Calculations on NaTlPb2Cl8 (P2/m) with r2SCAN+rVV10 shifted to the HSE06 gap yield a calculated blueshift of the absorption onset from the bandgap of 0.23 eV, an E_onset (direct absorption, α = 10/μm) of 2.81 eV, a direct contribution to the absorption coefficient at 589 nm of 0.00 per μm and a η_max of an ideal 0.5 μm thick solar cell (direct transitions only) of 11.0 %.

Calculations on FrPdH (Cmcm) with r2SCAN+rVV10 shifted to the HSE06 gap yield a calculated blueshift of the absorption onset from the bandgap of 0.11 eV, an E_onset (direct absorption, α = 10/μm) of 2.53 eV, a direct contribution to the absorption coefficient at 589 nm of 2.8 per μm and a η_max of an ideal 0.5 μm thick solar cell (direct transitions only) of 21.3 %.

With r2SCAN shifted to the HSE06 gap, we obtain for AuScOSe (P2221) a calculated blueshift of the absorption onset from the bandgap of 0.27 eV, an E_onset (direct absorption, α = 10/μm) of 2.83 eV, a direct contribution to the absorption coefficient at 589 nm of 0.00 per μm and a η_max of an ideal 0.5 μm thick solar cell (direct transitions only) of 13.2 %.

With r2SCAN shifted to the HSE06 gap, we obtain for Ge3O4 (Pbam) a calculated blueshift of the absorption onset from the bandgap of 0.29 eV, an E_onset (direct absorption, α = 10/μm) of 3.43 eV, a direct contribution to the absorption coefficient at 589 nm of 0.00 per μm and a η_max of an ideal 0.5 μm thick solar cell (direct transitions only) of 11.2 %.

With r2SCAN shifted to the HSE06 gap, we obtain for NaCu2(SeO4)2(OH)2 (C2/m) a calculated blueshift of the absorption onset from the bandgap of 0.02 eV, an E_onset (direct absorption, α = 10/μm) of 2.33 eV, a direct contribution to the absorption coefficient at 589 nm of 0.00 per μm and a η_max of an ideal 0.5 μm thick solar cell (direct transitions only) of 15.8 %.

With r2SCAN+U shifted to the HSE06 gap, we obtain for Li2W(PO4)2 (P21/c) a calculated blueshift of the absorption onset from the bandgap of 0.18 eV, an E_onset (direct absorption, α = 10/μm) of 3.68 eV, a direct contribution to the absorption coefficient at 589 nm of 0.35 per μm and a η_max of an ideal 0.5 μm thick solar cell (direct transitions only) of 9.6 %.

Calculations on Li2PbRuCl8 (P-1) with r2SCAN+rVV10 shifted to the HSE06 gap yield a calculated blueshift of the absorption onset from the bandgap of 0.13 eV, an E_onset (direct absorption, α = 10/μm) of 1.58 eV, a direct contribution to the absorption coefficient at 589 nm of 10 per μm and a η_max of an ideal 0.5 μm thick solar cell (direct transitions only) of 27.7 %.

With r2SCAN+U+rVV10 shifted to the HSE06 gap, we obtain for Cs2InTiI6 (C2/m) a calculated blueshift of the absorption onset from the bandgap of 0.05 eV, an E_onset (direct absorption, α = 10/μm) of 1.92 eV, a direct contribution to the absorption coefficient at 589 nm of 9.1 per μm and a η_max of an ideal 0.5 μm thick solar cell (direct transitions only) of 26.5 %.

Calculations on SrUSn2S6 (R3) with r2SCAN shifted to the HSE06 gap + spin-orbit coupling yield a calculated blueshift of the absorption onset from the bandgap of 0.21 eV, an E_onset (direct absorption, α = 10/μm) of 1.38 eV, a direct contribution to the absorption coefficient at 589 nm of 24 per μm and a η_max of an ideal 0.5 μm thick solar cell (direct transitions only) of 26.0 %.

Calculations on AcIrF7 (P21) with r2SCAN shifted to the HSE06 gap yield a calculated blueshift of the absorption onset from the bandgap of 0.02 eV, an E_onset (direct absorption, α = 10/μm) of 2.28 eV, a direct contribution to the absorption coefficient at 589 nm of 0.00 per μm and a η_max of an ideal 0.5 μm thick solar cell (direct transitions only) of 5.4 %.

With r2SCAN+rVV10 shifted to the HSE06 gap, we obtain for TcCl3 (R-3m) a calculated blueshift of the absorption onset from the bandgap of 0.02 eV and an E_onset (direct absorption, α = 10/μm) of 1.80 eV.

With r2SCAN shifted to the HSE06 gap, we obtain for Ce2PuO6 (P-3m1) a calculated blueshift of the absorption onset from the bandgap of 0.29 eV, an E_onset (direct absorption, α = 10/μm) of 2.81 eV, a direct contribution to the absorption coefficient at 589 nm of 0.00 per μm and a η_max of an ideal 0.5 μm thick solar cell (direct transitions only) of 6.9 %.

Calculations on NaBiSnS3 (P21/m) with r2SCAN+rVV10 shifted to the HSE06 gap yield a calculated blueshift of the absorption onset from the bandgap of 0.20 eV, an E_onset (direct absorption, α = 10/μm) of 2.61 eV, a direct contribution to the absorption coefficient at 589 nm of 1.4 per μm and a η_max of an ideal 0.5 μm thick solar cell (direct transitions only) of 18.8 %.

Calculations on KSrP (Pnma) with r2SCAN+rVV10 shifted to the HSE06 gap yield a calculated blueshift of the absorption onset from the bandgap of 0.23 eV, an E_onset (direct absorption, α = 10/μm) of 2.59 eV, a direct contribution to the absorption coefficient at 589 nm of 0.00 per μm and a η_max of an ideal 0.5 μm thick solar cell (direct transitions only) of 16.3 %.

Calculations on YBi2O4At (P4/mmm) with r2SCAN shifted to the HSE06 gap + spin-orbit coupling yield a calculated blueshift of the absorption onset from the bandgap of 0.07 eV, an E_onset (direct absorption, α = 10/μm) of 2.31 eV, a direct contribution to the absorption coefficient at 589 nm of 7.9 per μm and a η_max of an ideal 0.5 μm thick solar cell (direct transitions only) of 21.4 %.

Calculations on Ba2TaAs3 (Cmce) with r2SCAN+rVV10 shifted to the HSE06 gap yield a calculated blueshift of the absorption onset from the bandgap of 0.11 eV, a direct contribution to the absorption coefficient at 589 nm of 34 per μm and a η_max of an ideal 0.5 μm thick solar cell (direct transitions only) of 17.0 %.

Calculations on TiPN3 (P-1) with r2SCAN shifted to the HSE06 gap yield a calculated blueshift of the absorption onset from the bandgap of 0.69 eV, an E_onset (direct absorption, α = 10/μm) of 2.67 eV, a direct contribution to the absorption coefficient at 589 nm of 0.00 per μm and a η_max of an ideal 0.5 μm thick solar cell (direct transitions only) of 10.6 %.

Calculations on Zr3TeBr7 (P3m1) with r2SCAN+rVV10 shifted to the HSE06 gap yield a calculated blueshift of the absorption onset from the bandgap of 0.15 eV, an E_onset (direct absorption, α = 10/μm) of 1.65 eV, a direct contribution to the absorption coefficient at 589 nm of 4.4 per μm and a η_max of an ideal 0.5 μm thick solar cell (direct transitions only) of 23.3 %.

Calculations on RbAgPuBr6 (P-31c) with r2SCAN+rVV10 shifted to the HSE06 gap yield a calculated blueshift of the absorption onset from the bandgap of 0.05 eV, an E_onset (direct absorption, α = 10/μm) of 1.80 eV, a direct contribution to the absorption coefficient at 589 nm of 0.060 per μm and a η_max of an ideal 0.5 μm thick solar cell (direct transitions only) of 24.5 %.

With r2SCAN+rVV10 shifted to the HSE06 gap, we obtain for RbPuGeSe3 (P21/m) a calculated blueshift of the absorption onset from the bandgap of 0.23 eV, an E_onset (direct absorption, α = 10/μm) of 2.27 eV, a direct contribution to the absorption coefficient at 589 nm of 5.5 per μm and a η_max of an ideal 0.5 μm thick solar cell (direct transitions only) of 26.4 %.

Calculations on KGaH2 (Cmcm) with r2SCAN shifted to the HSE06 gap yield a calculated blueshift of the absorption onset from the bandgap of 0.01 eV, an E_onset (direct absorption, α = 10/μm) of 2.03 eV and a η_max of an ideal 0.5 μm thick solar cell (direct transitions only) of 26.7 %.

Calculations on VPS4 (P-1) with r2SCAN+rVV10 shifted to the HSE06 gap yield a calculated blueshift of the absorption onset from the bandgap of 0.27 eV, an E_onset (direct absorption, α = 10/μm) of 3.59 eV, a direct contribution to the absorption coefficient at 589 nm of 0.00 per μm and a η_max of an ideal 0.5 μm thick solar cell (direct transitions only) of 10.1 %.

With r2SCAN shifted to the HSE06 gap, we obtain for Cs2NpTa3O12 (R-3m) a calculated blueshift of the absorption onset from the bandgap of 0.84 eV, an E_onset (direct absorption, α = 10/μm) of 3.78 eV, a direct contribution to the absorption coefficient at 589 nm of 0.00 per μm and a η_max of an ideal 0.5 μm thick solar cell (direct transitions only) of 2.2 %.

With r2SCAN+U shifted to the HSE06 gap, we obtain for LiWSb2O8 (Cmmm) a calculated blueshift of the absorption onset from the bandgap of 2.10 eV, an E_onset (direct absorption, α = 10/μm) of 3.89 eV, a direct contribution to the absorption coefficient at 589 nm of 0.13 per μm and a η_max of an ideal 0.5 μm thick solar cell (direct transitions only) of 0.9 %.

Calculations on Th3P2N2 (R-3m) with r2SCAN shifted to the HSE06 gap yield a calculated blueshift of the absorption onset from the bandgap of 0.38 eV, an E_onset (direct absorption, α = 10/μm) of 1.89 eV, a direct contribution to the absorption coefficient at 589 nm of 21 per μm and a η_max of an ideal 0.5 μm thick solar cell (direct transitions only) of 19.7 %.

With r2SCAN shifted to the HSE06 gap, we obtain for Na2NiSeS (Cmc21) a calculated blueshift of the absorption onset from the bandgap of 0.52 eV, an E_onset (direct absorption, α = 10/μm) of 2.91 eV, a direct contribution to the absorption coefficient at 589 nm of 0.00 per μm and a η_max of an ideal 0.5 μm thick solar cell (direct transitions only) of 7.1 %.

Calculations on orthorhombic Sr2Si with r2SCAN shifted to the HSE06 gap yield a calculated blueshift of the absorption onset from the bandgap of 0.03 eV, an E_onset (direct absorption, α = 10/μm) of 1.64 eV, a direct contribution to the absorption coefficient at 589 nm of 51 per μm and a η_max of an ideal 0.5 μm thick solar cell (direct transitions only) of 25.1 %.

Calculations on CsLuTe2 (P63/mmc) with r2SCAN shifted to the HSE06 gap + spin-orbit coupling yield a calculated blueshift of the absorption onset from the bandgap of 0.96 eV, an E_onset (direct absorption, α = 10/μm) of 2.82 eV, a direct contribution to the absorption coefficient at 589 nm of 0.00 per μm and a η_max of an ideal 0.5 μm thick solar cell (direct transitions only) of 6.3 %.

With r2SCAN shifted to the HSE06 gap, we obtain for Cu2CdSiTeS3 (Cm) a calculated blueshift of the absorption onset from the bandgap of 0.21 eV, an E_onset (direct absorption, α = 10/μm) of 3.13 eV, a direct contribution to the absorption coefficient at 589 nm of 2.3 per μm and a η_max of an ideal 0.5 μm thick solar cell (direct transitions only) of 21.2 %.

Calculations on CsTi2Br7 (P21/m) with r2SCAN+U+rVV10 shifted to the HSE06 gap yield a calculated blueshift of the absorption onset from the bandgap of 0.02 eV, an E_onset (direct absorption, α = 10/μm) of 3.81 eV, a direct contribution to the absorption coefficient at 589 nm of 0.00 per μm and a η_max of an ideal 0.5 μm thick solar cell (direct transitions only) of 5.4 %.

With r2SCAN+rVV10 shifted to the HSE06 gap, we obtain for Ag3TeS3Cl (R3m) a calculated blueshift of the absorption onset from the bandgap of 0.25 eV, an E_onset (direct absorption, α = 10/μm) of 2.75 eV, a direct contribution to the absorption coefficient at 589 nm of 0.00 per μm and a η_max of an ideal 0.5 μm thick solar cell (direct transitions only) of 11.3 %.

With r2SCAN+rVV10 shifted to the HSE06 gap, we obtain for Tl6SeI4 (P4/mnc) a calculated blueshift of the absorption onset from the bandgap of 0.09 eV, an E_onset (direct absorption, α = 10/μm) of 2.81 eV, a direct contribution to the absorption coefficient at 589 nm of 1.5 per μm and a η_max of an ideal 0.5 μm thick solar cell (direct transitions only) of 20.5 %.